Computed values

Task: estimate the r²SCAN with HSE06 band edges result for a substitutional Si impurity at the vanadium site in epsilon-silver vanadium oxide (#12) (site 4i at 0.37 0 0.58) (remark: further charges may be stable).
Answer: relaxation energy E_rel (hole capture, initial charge -1) 0.34 eV